* InNbTa2 (P4/mmm), in the Zr2NbIn lattice: HSE12 density of states within about 0.2 eV of the Fermi level 0.422 states/eV per atom
* Nb3Te2 (I4/mmm): r2SCAN+D4 shear modulus 30 GPa, Young's modulus 77 GPa
* C20H28CuN10O8 (P-1): HSE06 theoretical least direct gap 4.25 eV
* Cu2Co3Ho (P6/mmm): r2SCAN states at the Fermi level per eV per atom of its element (Ho 5d) 0.35, states at the Fermi level per eV per atom of its element (Co 3d) 0.46, states at the Fermi level per eV per atom of its element (Cu 3d) 0.071
* MgTl3Li3Br8 (R-3m): r2SCAN+rVV10 electron density of states mass 0.42 m_e, effective density of conduction states at 300 K 6.9e+18 per cm³, distance to the next conduction band 0.82 eV, hole mass 0.69 m_e, hole density of states mass 1.1 m_e, effective density of valence states at 300 K 2.9e+19 per cm³
* NiS(11-20) [R3m] with a PtSi(100) [Pnma] overlayer: r2SCAN+rVV10 work of separation 1.74 J/m², shortest distance across 2.14 Å
* Ba3SrCu4Sb4 (C2/m): r2SCAN mean distance from Ba to its 12 nearest neighbours 3.555 Å, mean distance from Sr to its 12 nearest neighbours 3.494 Å
* YSr2SbO6 (R-3): r2SCAN field gradient Vzz (Sb) 0.36 ×10²¹ V/m², field gradient's asymmetry (Sb) 0.00, quadrupole coupling size (Sb) 4.67 MHz, highest NQR line (Sb) 1.40 MHz, field gradient Vzz (O) 6.58 ×10²¹ V/m², field gradient's asymmetry (O) 0.26
* NpNa3Ge2Te6 (C2/m), 237Np Mössbauer spectrum: r2SCAN+rVV10 isomer shift against NpAl2 (Np) 1 mm/s
* Pt5W (P4/mmm), in the CrPt5 lattice: r2SCAN shear modulus (Hill average) 95.11 GPa, Young's modulus (Hill average) 258.9 GPa, elastic constant C11 456.1 GPa, elastic constant C12 199.5 GPa, elastic constant C13 264.2 GPa, elastic constant C33 433.2 GPa
* Sn3TiSb5 (P-43n): PBEsol volume 26.8 Å³ per atom
* YLaO2Br2 (P4mm): r2SCAN+rVV10 energy above hull 28 meV/atom, cohesive energy 6.15 eV/atom, density 5.60 g/cm³
* In2CuNiPd (P3m1), neutral interstitial palladium, 30-atom simulation cell, with respect to the elemental phases: LDA (remark: doubtful: it includes the strain energy of another functional's geometry) defect formation energy -1.82 eV
* Sc2SeTe2 (R-3m), biaxially strained by +0.8% in the (0001) plane: r2SCAN+rVV10 volume 27.8 Å³ per atom
* ZnSeSC2O6F6 (R3): r2SCAN+D4 (remark: doubtful: it includes the strain energy of another functional's geometry) energy of formation -1.40 eV per atom
* VTiO4 (P21/c): r2SCAN+U shear modulus 123 GPa, Young's modulus 318 GPa, Poisson ratio 0.29, density 4.45 g/cm³, hydrostatic bulk modulus 249 GPa, universal anisotropy index 1.2
* Ti2NbSi (P42/n), (210) surface: r2SCAN work function 4.08 eV
* Ca2SF2 (P-3m1): PBEsol long-wavelength refractive index (mean over directions) 1.856, birefringence (extraordinary less ordinary index) -0.102
* Zn3BeS4 (R3m): r2SCAN hole mass (in the ab plane) 0.58 m_e, hole mass (along c) 2.8 m_e
* Rh2MgBa (R-3m): r2SCAN (remark: metallic, and in good metals electrons carry most of the heat) bulk over shear modulus 2.51, longitudinal sound speed 4.00 km/s, transverse sound speed 2.04 km/s, mean sound speed 2.28 km/s, Debye temperature 233 K, minimum lattice thermal conductivity 0.53 W/(m K)
* Sn6AgPd (R-3): PBEsol lowest optical phonon at the zone centre (negative if imaginary) 28.17 cm⁻¹
* SnGaZr (Cmcm): r2SCAN resistivity times mean free path along worst axis 19.9 ×10⁻¹⁶ Ω m²
* PtCa3Si3 (C2/m): r2SCAN interband ε2 (3 eV) 12, interband ε2 (5 eV) 7.0
* BiCeSrBaO6 (P-1): r2SCAN+rVV10 energy of formation -2.75 eV per atom
* Ba2Pt3ZnGa4 (P-4m2): r2SCAN interband ε2 (0.5 eV) 70, interband ε2 (0.75 eV) 47, interband ε2 (1 eV) 31, interband ε2 (1.25 eV) 23, interband ε2 (1.5 eV) 23, interband ε2 (2 eV) 16
* Y0.75In1.25O3 (Ia-3), random alloy: r2SCAN energy of formation -2.58 eV per atom
* Rh2FeHf3 (P4/mmm): HSE06 (remark: doubtful: the cell isn't fully relaxed) density of states within about 0.2 eV of the Fermi level 0.424 states/eV per atom, spin polarisation near the Fermi level 21.22 %, largest spin moment on one atom 2.280 μB
* benitoite-type BaSi4O9: r2SCAN lattice thermal conductivity along a at 300 K by the Boltzmann equation in r2SCAN 3.39 W/(m K), lattice thermal conductivity along b at 300 K by the Boltzmann equation in r2SCAN 3.39 W/(m K), lattice thermal conductivity along c at 300 K by the Boltzmann equation in r2SCAN 8.90 W/(m K), free path beyond which half of the heat is carried at 300 K by the Boltzmann equation in r2SCAN 7.9 nm, mean lattice thermal conductivity with one isotope of each element at 300 K by the Boltzmann equation in r2SCAN 5.33 W/(m K), share of the heat-carrying phonons' scattering that is by four-phonon collisions at 300 K by the Boltzmann equation in r2SCAN 8.9 %
* SnGaRbTe4 (P4/nbm), temperature: 300: r2SCAN+rVV10 lattice thermal conductivity along c at 300 K by the Boltzmann equation in r2SCAN 1.94 W/(m K)
* 4H-silicon carbide, titanium interstitial: HSE06 transition level above valence band (+1/0) 2.83 eV, transition level below conduction band (+1/0) 0.31 eV
* monoclinic hafnium oxide, scandium-on-hafnium substitution complexed with a titanium-on-hafnium substitution: HSE06 binding energy (positive if they attract) (Fermi level at mid-gap) 0.11 eV, binding energy (positive if they attract) (Fermi level at the conduction band's bottom) -0.34 eV, binding energy (positive if they attract) (between neutral defects) 0.08 eV
* SnUSe3 (P21/m): r2SCAN+rVV10 site moments (U) 2.00 μB